Simulation summary

Crystal & Symmetry & Case & Method & Remark & Result \\
\hline
CuZrGeAs & P4/nmm & mobile holes (h⁺) & r2SCAN + SOC & The undoped crystal's own electrons and holes change the coefficient by 10 μV/K or more up to 10²¹ per cm³ at 300 K, up to 10²¹ at 600 K and up to 10²¹ at 900 K, and the second set's often at heavier doping and lower temperature too. Those values, of which some even have their sign reversed, hang on the overlap, and on giving electrons and holes the same relaxation time. r2SCAN can close a real gap & thermoelectric power at 600 K and a carrier density of 1e+18 cm⁻³ -16 uV/K; thermoelectric power at 600 K and a carrier density of 1e+19 cm⁻³ -16 uV/K; thermoelectric power at 600 K and a carrier density of 1e+20 cm⁻³ -16 uV/K; thermoelectric power at 600 K and a carrier density of 1e+21 cm⁻³ 3 uV/K \\
BN & Fmm2 & mobile holes (h⁺) & r2SCAN + SOC & - & thermoelectric power at 600 K and a carrier density of 1e+18 cm⁻³ 657 uV/K; thermoelectric power at 600 K and a carrier density of 1e+19 cm⁻³ 459 uV/K; thermoelectric power at 600 K and a carrier density of 1e+20 cm⁻³ 266 uV/K; thermoelectric power at 600 K and a carrier density of 1e+21 cm⁻³ 111 uV/K \\
ZrLi2TeO6 & R3 & free carriers (electrons) & HSE06 + SOC & - & thermoelectric power at 600 K and a carrier density of 1e+18 cm⁻³ -646 uV/K; thermoelectric power at 600 K and a carrier density of 1e+19 cm⁻³ -448 uV/K; thermoelectric power at 600 K and a carrier density of 1e+20 cm⁻³ -255 uV/K; thermoelectric power at 600 K and a carrier density of 1e+21 cm⁻³ -96 uV/K \\
CsLiF2 & C2/c & electrons & HSE06 + SOC & - & thermoelectric power at 600 K and a carrier density of 1e+18 cm⁻³ -493 uV/K; thermoelectric power at 600 K and a carrier density of 1e+19 cm⁻³ -298 uV/K; thermoelectric power at 600 K and a carrier density of 1e+20 cm⁻³ -125 uV/K \\
ScInSe2 & R-3m & holes & r2SCAN + SOC & The undoped crystal's own electrons and holes change the coefficient by 10 μV/K or more up to 10¹⁹ per cm³ at 600 K and up to 10¹⁹ at 900 K, and the second set's often at heavier doping and lower temperature too. Those values hang on the gap, and on giving electrons and holes the same relaxation time. r2SCAN usually makes a gap too narrow. HSE06 gives these bands a gap of 0.44 eV & thermoelectric power at 600 K and a carrier density of 1e+18 cm⁻³ 135 uV/K; thermoelectric power at 600 K and a carrier density of 1e+19 cm⁻³ 175 uV/K; thermoelectric power at 600 K and a carrier density of 1e+20 cm⁻³ 74 uV/K \\
Na3MoO3N & Pmn21 & electrons & r2SCAN + SOC & - & thermoelectric power at 600 K and a carrier density of 1e+18 cm⁻³ -783 uV/K; thermoelectric power at 600 K and a carrier density of 1e+19 cm⁻³ -585 uV/K; thermoelectric power at 600 K and a carrier density of 1e+20 cm⁻³ -388 uV/K; thermoelectric power at 600 K and a carrier density of 1e+21 cm⁻³ -197 uV/K \\
Bi2SeS2 & Immm & mobile holes (h⁺) & r2SCAN + SOC & The undoped crystal's own electrons and holes change the coefficient by 10 μV/K or more up to 10¹⁹ per cm³ at 600 K and up to 10²⁰ at 900 K, and the second set's often at heavier doping and lower temperature too. Those values, of which some even have their sign reversed, hang on the gap, and on giving electrons and holes the same relaxation time. r2SCAN usually makes a gap too narrow. HSE06 gives these bands a gap of 0.41 eV & thermoelectric power at 600 K and a carrier density of 1e+18 cm⁻³ 67 uV/K; thermoelectric power at 600 K and a carrier density of 1e+19 cm⁻³ 344 uV/K; thermoelectric power at 600 K and a carrier density of 1e+20 cm⁻³ 210 uV/K; thermoelectric power at 600 K and a carrier density of 1e+21 cm⁻³ 76 uV/K \\
monoclinic CdO2H2 & - & free carriers (electrons) & r2SCAN + SOC & - & thermoelectric power at 600 K and a carrier density of 1e+18 cm⁻³ -442 uV/K; thermoelectric power at 600 K and a carrier density of 1e+19 cm⁻³ -249 uV/K; thermoelectric power at 600 K and a carrier density of 1e+20 cm⁻³ -90 uV/K \\
Ag3AsO4 & R3c & free carriers (electrons) & HSE06 + SOC & - & thermoelectric power at 600 K and a carrier density of 1e+18 cm⁻³ -454 uV/K; thermoelectric power at 600 K and a carrier density of 1e+19 cm⁻³ -260 uV/K; thermoelectric power at 600 K and a carrier density of 1e+20 cm⁻³ -97 uV/K \\
Hf3SiO8 & P-43m & free carriers (electrons) & HSE06 + SOC & - & thermoelectric power at 600 K and a carrier density of 1e+18 cm⁻³ -741 uV/K; thermoelectric power at 600 K and a carrier density of 1e+19 cm⁻³ -542 uV/K; thermoelectric power at 600 K and a carrier density of 1e+20 cm⁻³ -346 uV/K; thermoelectric power at 600 K and a carrier density of 1e+21 cm⁻³ -162 uV/K \\
orthorhombic Ag2SO4 & Fddd & holes & HSE06 + SOC & - & thermoelectric power at 600 K and a carrier density of 1e+18 cm⁻³ 766 uV/K; thermoelectric power at 600 K and a carrier density of 1e+19 cm⁻³ 568 uV/K; thermoelectric power at 600 K and a carrier density of 1e+20 cm⁻³ 370 uV/K; thermoelectric power at 600 K and a carrier density of 1e+21 cm⁻³ 178 uV/K \\
YK2F5 & Pnma & mobile holes (h⁺) & r2SCAN + SOC & The holes are so heavy that they may hop rather than move in bands, which the calculation assumes & thermoelectric power at 600 K and a carrier density of 1e+18 cm⁻³ 833 uV/K; thermoelectric power at 600 K and a carrier density of 1e+19 cm⁻³ 635 uV/K; thermoelectric power at 600 K and a carrier density of 1e+20 cm⁻³ 436 uV/K; thermoelectric power at 600 K and a carrier density of 1e+21 cm⁻³ 237 uV/K \\